Simulation summary

formula, space group, case, theory, remark, result, observed
MoRu2Ni2, I4mm, sheared by +3% between the [001] and [110] axes, PET-OMat-S (machine-learned potential), -, lowest ω_opt(Γ) (< 0 if imaginary) 107.9 1/cm, -
Pt4Ni3Sn, I4/mmm, ferromagnetic order, DFT-LDA, -, magnetization M 0.2 Bohr magnetons per atom, -
MgBe13, Fm-3c, -, r2SCAN meta-GGA, -, shear modulus G 107 GPa; Young's modulus E 237 GPa; negative ratio of transverse to axial strain 0.11; ρ_calc 1.83 g/cm³; bulk modulus 102 GPa; universal anisotropy 0.48, density = 1.788 g/cm³ (X-ray density)
MnPt3Sb8 (0001) surface, R-3, 3.7 Å thin film, GGA-PBEsol, not the ground state; doubtful, electronic density of states near the Fermi level (within about 0.2 eV) 0.435 states/eV per atom, -
Ni2PtCu3, R-3m, -, r2SCAN meta-GGA, -, minimum nickel–copper bond distance d_min 2.53 Å; minimum nickel–platinum bond distance d_min 2.55 Å, -
Tl3Co(NO2)6, Fm-3, -, r²SCAN+U, -, shear modulus G 11.1 GPa; Young's modulus E 29.4 GPa; negative ratio of transverse to axial strain 0.32; ρ_calc 5.12 g/cm³; bulk modulus 27.4 GPa; universal anisotropy 2.1, -
Hf6NiIr5, Immm, -, r2SCAN meta-GGA, -, Ni-site V_zz -1.27 ×10²¹ V/m²; asymmetry parameter of the electric field gradient at Ni 0.21; size of the Ni NMR quadrupolar coupling C_Q 4.97 MHz; highest Ni NQR frequency 2.50 MHz, -
ScPtSn, P63mc, -, GGA-PBEsol, doubtful, electronic density of states near the Fermi level (within about 0.2 eV) 0.717 states/eV per atom, -
La3Mo4O16F, P-1, -, r2SCAN meta-GGA, -, E above hull 8 meV/atom; cohesive energy per atom 6.19 eV atom⁻¹; ρ_calc 4.80 g/cm³, -
LiGdNiSn, F-43m, -, r2SCAN meta-GGA, -, average volume per atom 18 Å^3/atom, -
Sr(VO)2(PO4)2·4H2O, Cc, -, r²SCAN+U, -, B/G 2.07; longitudinal sound velocity v_L 6.47 km/s; transverse acoustic velocity 3.51 km/s; Debye-averaged speed of sound 3.91 km/s; T_Debye 551 K; theoretical minimum κ_L 1.7 W/mK, -
SrCa3N2Br2, Pm, -, r2SCAN meta-GGA, -, average volume per atom 21 Å^3/atom, -
TlHgInCl2, P21/m, -, r²SCAN + SOC, -, energy separation of the spin-split valence bands 0.00 meV; valence-band spin-splitting constant 0.00 eV Å; conduction-band spin splitting Δ_c 0.00 meV; conduction-band spin-splitting coefficient α 0.00 eV Å, -
film of Pnma palladium monogermanide (011) on Pnma palladium monosilicide (011), -, -, r²SCAN+rVV10, -, work of separation 2.74 J m-2; shortest interfacial contact distance 2.47 Å; work function difference (film minus the substrate) -0.0706 eV, -
KCa4(BO3)3, Ama2, -, r2SCAN meta-GGA, -, E_f -3.0 eV atom⁻¹, -
Gd3Cu4Sn4, Immm, -, r2SCAN meta-GGA, -, shear modulus G 53.8 GPa; Young's modulus E 134 GPa; negative ratio of transverse to axial strain 0.24; ρ_calc 8.67 g/cm³; bulk modulus 86.9 GPa; universal anisotropy 0.09, -
ScAlTe3, Pmm2, 2/2 superlattice, WC, -, effective mass of electrons 2.20 m0, -
Ra2CePdO6, Fm-3m, -, r²SCAN + SOC, -, r2SCAN band gap with spin-orbit coupling 1.82 eV, -
orthorhombic FeSi2, -, -, HSE06 hybrid DFT, -, computed VBM–CBM gap 1.6 eV, "band gap = 0.86 eV (β, quasidirect)"
InGaN2, Pmc21, -, r2SCAN meta-GGA, -, elastic compliance constant s11 at T = 0 K 4.66 1/TPa; elastic compliance constant s22 at T = 0 K 4.59 1/TPa; elastic compliance constant s33 at T = 0 K 3.92 1/TPa; elastic compliance constant s12 at T = 0 K -1.57 1/TPa; elastic compliance constant s13 at T = 0 K -0.86 1/TPa; elastic compliance constant s23 at T = 0 K -1.04 1/TPa, -
CaYInCl6, P-31c, -, r²SCAN+rVV10, -, average volume per atom 31 Å^3/atom, -
PdZr2S4, Fd-3m, -, r2SCAN meta-GGA, -, N_4d(E_F) of Pd in states/(eV·Pd atom) 0.28; N_4d(E_F) of Zr in states/(eV·Zr atom) 0.18; N_3p(E_F) of S in states/(eV·S atom) 0.058, -
Sc4Ru7As6, Im-3m, -, r2SCAN meta-GGA, -, bulk modulus 182 GPa, -
CuMgF6, P312, -, r2SCAN meta-GGA, -, electron DOS effective mass 8.8 m0; effective density of states in the conduction band at 300 K 6.5e+20 per cm³; E_CBM(opposite spin) − E_CBM 0.60 eV; hole effective mass m_p* 3.9 m0; hole DOS mass m_dh 5.4 m0; VB effective density of states at 300 K 3.2e+20 per cm³, -
AgCd3Pd(PO4)3, C2/c, -, r²SCAN+rVV10, -, compression modulus 99 GPa, -
MgPdO3, R3c, "(11-20) surface, ending in O over 2 O, from the bulk band edges", HSE06 hybrid DFT, -, surface EA 6.1 eV, -
WTi2C2Si, P63/mmc, "Bi-for-Si substitution (Bi(Si)), 1 out of 8", MACE-MPA-0 (machine-learned potential), -, substitutional energy 1.3 eV, -
Zr2MnTi3Nb3Au3, Cmm2, -, GGA-PBEsol, -, average volume per atom 17 Å^3/atom, -
Ba2HoUO6, I4/m, -, r²SCAN+U shifted to the HSE06 gap, 4f levels left out, direct-transition absorption onset at α = 1 × 10⁴ cm⁻¹ 5.52 eV; computed optical absorption onset relative to E_g 1.50 eV; direct-transition absorption onset at α = 10 × 10⁴ cm⁻¹ 5.71 eV; direct contribution to the absorption coefficient at 589 nm 0.00 per μm; limiting efficiency of a 0.5-micrometre-thick solar cell based on the direct absorption spectrum 0.0 %, -
CeEu3O6, R-3, -, r2SCAN meta-GGA, -, N(E_F) 1.13 per eV per atom, -
NaC10NF14, P-1, -, r2SCAN meta-GGA, -, shear modulus G 4 GPa; Young's modulus E 9 GPa, -
monoclinic ZrO2, -, Ga-C pair (Ga(Zr)–C(O)), r2SCAN meta-GGA, -, E_b (isolated defects minus complex) for (C(O)–Ga(Zr))[2+] from C(O)[3+] + Ga(Zr)[-] 2.34 eV; E_b (isolated defects minus complex) for (C(O)–Ga(Zr))[+] from C(O)[2+] + Ga(Zr)[-] 2.17 eV; E_b (isolated defects minus complex) for (C(O)–Ga(Zr))[3-] from C(O)[2-] + Ga(Zr)[-] 0.22 eV, -